r2SCAN run on cubic Ba₄Sb₆O₁₉ [I23] finished: conventional cell volume (58 atoms) = 872.9 Å³, volume per atom = 15.05 Å³
r2SCAN run on cubic Cs₂MoCdF₆ [Fm3̄m] (remark: doubtful) finished: cell volume (Z = 4) = 768.2 Å³
HISS run on monoclinic Ba₂SiSe₅ [Cm] finished: unit cell volume = 492.1 Å³, number of formula units Z = 2
CHGNet 0.3.0 (machine-learned potential) run on tetragonal Mg₂ScSn [P4/mmm] finished: cell volume (4 atoms) = 89.03 Å³
r2SCAN run on rhombohedral LaHfN₂ [R3̄m] finished: volume of the unit cell (hexagonal axes, 12 atoms) = 171.7 Å³
EAM (force field) run on cubic W [Fd3̄m] finished: conventional cell volume (24 atoms) = 406.3 Å³
r2SCAN run on tetragonal Sr₃Zn₂O₄Cl₂ [I4/mmm] finished: unit cell volume = 363.2 Å³, number of atoms in the cell = 22
rev-vdW-DF2 run on HgCl2 [Fm-3m] finished: unit cell volume = 291.7 Å³, number of formula units Z = 4